Calculated properties

Within r²SCAN with HSE06 band edges, a vacancy on the S sublattice in CdZn₂S₃ (Cc) (Wyck. 4a, frac. coords. 0.14 0.26 0.87, most defect-favoring growth limit) (remark: further charges may be stable) is found to have an E_form (E_F at midgap) of 1.80 eV.

CsB3O5 (P212121) was studied in r2SCAN, where its ΔE_f equals -2.59 eV per atom.

Within r2SCAN, La₃RhO₇ (Cmcm) is found to have a net spin moment of 0.18 μ_B/atom.

Within r2SCAN, Sr₂CmNbO₆ (P2₁/c) is found to have a number of electrons in occupied 6d states per curium atom of 1.3, an occupied Cm 6d band center relative to the VBM of -3.32 eV, a number of electrons in occupied 5f states per curium atom of 7.1, an occupied Cm 5f band center relative to the VBM of -0.84 eV, a number of electrons in occupied 4d states per Nb atom of 2.5 and a DOS-weighted average of E − E_VBM over occupied Nb 4d states of -4.28 eV.

Sc₆Se₅S (C2/m) was studied in r2SCAN, where its spectral reflectance R(λ) at 450 nm equals 11 %, its spectral reflectance R(λ) at 550 nm equals 44 %, its spectral reflectance R(λ) at 633 nm equals 55 % and its spectral reflectance R(λ) at 650 nm equals 56 %.

Y₆Ag₅Sn (Immm) was studied in r2SCAN, where its ΔE_f equals -0.41 eV per atom.

A random alloy of MnPt0.25Ir0.75 (P4/mmm) was studied in r2SCAN, where its average magnitude of the local Mn spin moment (atomic spheres) equals 3.59 μ_B.

Within r²SCAN+U+rVV10, nickel(II) hexafluoroantimonate (NiSb₂F₁₂) (P1̄) is found to have a net spin moment of 0.00 μ_B/atom.

Within r2SCAN, the (001) Ca₂FeN₂ surface (C2/m) (top layer Fe, then N) is found to have an atom-projected moment m of the Fe atoms closest to the surface of 2.70 μ_B.

Within HSE06, LaSn (Pm3̄m) (remark: without LO-TO splitting) is found to have a highest phonon wavenumber at q = 0 (without LO–TO splitting) of 103 cm^-1.

La₃Au₃Sb₄ (I4̄3d) (600 K) was studied in r²SCAN+rVV10, where its frequency ω at which the normalized cumulative κ_L reaches 90% equals 56 cm^-1.

Within r²SCAN+rVV10, MoO₂(OH)₂·H₂O (Pc) is found to have a ΔE_f of -1.43 eV per atom. In experiments on H2MoO4(H2O) (P21/c), the formation enthalpy is -1360 kJ/mol (298 K, yellow form).